First-principles data

Crystal & Symmetry & Theory & Result \\
\hline
Ir$_5$NiCu$_4$ & P3m1, no. 156 & r²SCAN & unit cell volume (10 atoms) 130.7 Å³ \\
LiSbMn$_2$O$_6$ & P4mm, no. 99 & PBE+U & unit cell volume (Z = 1) 116.8 Å³ \\
CuCo$_2$AlO$_4$ & C2/m, no. 12 & PET-OMAD-S (machine-learned potential) & unit cell volume (16 atoms) 156.6 Å³; volume per atom 9.788 Å³ \\
Zr3N4 & I4/mmm & r²SCAN & unit cell volume (Z = 2) 183.8 Å³ \\
BiAlTe & R$\bar{3}$m, no. 166 & r2SCAN+rVV10 & unit cell volume (hexagonal axes, 18 atoms) 617.2 Å³ \\
Ti$_4$AuC$_2$Sb & P$\bar{6}$m2, no. 187 & PET-OMat-S (machine-learned potential) & unit cell volume (Z = 1) 116.6 Å³; volume per atom 14.58 Å³ \\
RuNb$_2$O$_6$ & Pbcn, no. 60 & r²SCAN & unit cell volume (Z = 4) 405.0 Å³; volume per atom 11.25 Å³ \\
BaSr$_2$Ca$_2$Mg & I$\bar{4}$m2, no. 119 & HSE03 & unit cell volume (Z = 4) 1143 Å³; volume per atom 47.63 Å³ \\
Mg$_2$HgSe$_2$Te & Cmc2$_1$, no. 36 & r²SCAN & unit cell volume 704.4 Å³; number of formula units Z 4 \\
BaPd$_2$SnSe$_4$ & I$\bar{4}$2m, no. 121 & r2SCAN+rVV10 & unit cell volume (16 atoms) 408.0 Å³ \\
BeCd$_3$S$_4$ & I$\bar{4}$2m, no. 121 & HSE & unit cell volume (Z = 2) 353.6 Å³; volume per atom 22.10 Å³ \\
HfSSe & C2/m, no. 12 & r2SCAN+rVV10 & unit cell volume (12 atoms) 286.8 Å³; volume per atom 23.90 Å³ \\